First-principles data

crystal & symmetry & case & method & remark & result \\
\hline
NbCo3Si4 & R3 & - & GFN1-xTB (tight binding) & - & lowest zone-center optical phonon frequency (negative if imaginary) 89.05 cm^-1 \\
silver indium ditelluride & P-4m2 & - & r2SCAN+rVV10 & - & shear modulus of elasticity 13 GPa; elastic modulus (E) 37 GPa \\
InSiSe3 & C2/m & - & r2SCAN+rVV10 shifted to the HSE06 gap & - & long-wavelength limit of the optical refractive index n∞ 2.84; electronic part of the relative permittivity (εel) 8.09; refractive index at 589 nm 3.21; long-wavelength refractive-index anisotropy 0.043; Δn at 589 nm 0.195; lowest photon energy with direct absorption coefficient α_dir ≥ 1 μm⁻¹ 1.71 eV \\
Mg5Eu & C2/m & - & MACE-MPA-0 (machine-learned potential) & doubtful: it relaxed to a cell whose proportions differ from the given one's by over 8% & lowest zone-center optical phonon frequency (negative if imaginary) 60.20 cm^-1 \\
KCoPO4·H2O & Pc & - & r2SCAN+U & - & formation energy per atom -1.91 eV per atom \\
Nb5Te & Cmmm & - & r2SCAN+rVV10 & - & average volume per atom 18.3 Å^3/atom \\
NaCoS2 & P-3m1 & - & DFT-r2SCAN & - & mean net atomic charge of Na from Bader analysis 0.84 e; mean net atomic charge of Co from Bader analysis 0.82 e; mean net atomic charge of S from Bader analysis -0.83 e \\
SnTiSe3 & P2_1/m & - & r2SCAN+rVV10 & - & density of states at the Fermi level 0.23 per eV per atom \\
BaRhSbO6 & P312 & at 300 K & DFT-r2SCAN & - & median mean free path Λ of thermal energy carriers 19 nm; median group velocity vg of the heat carriers 2.5 km s⁻¹; median phonon lifetime (heat-carrying modes) 9.4 ps \\
InAgBaP2 & C2/m & - & r2SCAN+rVV10 & - & Vzz at the In nucleus 10.2 ×10²¹ V/m²; ηQ(In) 0.43; magnitude of e²qQ/h at the In site 190 MHz; In NQR frequency ν_NQR (highest line) 31.2 MHz \\
Ni4Co & R-3m & - & DFT-r2SCAN & - & single-crystal elastic constant C11 403 GPa; single-crystal elastic constant C12 150 GPa; single-crystal elastic constant C13 117 GPa; single-crystal elastic constant C33 415 GPa; single-crystal elastic constant C44 85.2 GPa; single-crystal elastic constant C14 -37.8 GPa \\
SrAg2Zn9 & R-3m & - & DFT-r2SCAN & - & hyperbolic bandwidth 0.00 eV; average interband contribution to Im(ε) in the 800–2500 nm range 62 \\
SrThV2O8 & I-4m2 & - & r2SCAN + SOC & - & energy separation of the spin-split valence bands 0.00 meV; CB spin splitting 0.00 meV \\
monolayer α-In2Se3 (octahedral In down) on Pt(100) & - & - & r2SCAN+rVV10 with HSE06 band edges & the sheet didn't stay whole; this method failed a lab check: a barrier's change between two contacts, against spectra & ΦBn 0.239 eV; ΦBp 1.299 eV \\
Pd6PH2 & Pmma & - & DFT-r2SCAN & - & mass per unit volume 10.13 g cm⁻³; energy above the convex hull of competing phases 18 meV atom⁻¹; cohesive energy (E_coh) 3.90 eV per atom; density of states at the Fermi level 0.33 per eV per atom \\
MgZn5O6 & C222 & - & DFT-PBEsol & - & hole eff. mass (directional harmonic avg.) 0.523 m₀ \\